First-principles data

Ac2WN4 (C2/m) by r2SCAN meta-GGA => energy above hull 22 meV/atom, cohesive energy 6.26 eV/atom, density 9.48 g/cm³, formation energy with spin-orbit coupling -1.366 eV/atom
orthorhombic Hf6NbZr (#38) by r2SCAN meta-GGA => quadrupole coupling size (Nb) 27.1 MHz, highest NQR line (Nb) 4.51 MHz
tetragonal Rh5SnY2Zn2 (#127) by r2SCAN meta-GGA => field gradient Vzz (Sn) 1.42 ×10²¹ V/m², field gradient's asymmetry (Sn) 0.00
Fm-3m Al(100) on R-3 CaSnF6(01-12) by r2SCAN+rVV10 (remark: this method failed a lab check: work of separation) => work of separation 0.275 J/m²
monoclinic Se2Si (#14), Se-site Br, crystallographic site 4e, x/a = 0.49, y/b = 0.19, z/c = 0.73 by r2SCAN+rVV10 with HSE06 band edges => zero phonon line (hole capture at charge 0) 1.95 eV, relaxation energy (hole capture at charge 0) 0.90 eV, mean phonon energy (hole capture at charge 0) 22 meV, lower bound on the Huang Rhys factor (hole capture at charge 0) 41.5, classical barrier to nonradiative capture (hole capture at charge 0) 0.31 eV, emission peak if radiative (hole capture at charge 0) 1.05 eV
Tl2O (P-3m1) by HSE06 hybrid DFT => calculated band gap 0.9 eV
tetragonal MnIr(112) contact to monoclinic InTaO4(110) by r2SCAN+rVV10 with HSE06 band edges (remark: this method failed a lab check: a barrier's change between two metals on one substrate) => electron barrier 1.66 eV, hole barrier 3.70 eV
trigonal Al3GaN2P2 (#156) by DFT-LDA (remark: without LO-TO splitting) => highest zone-center phonon frequency 699 cm⁻¹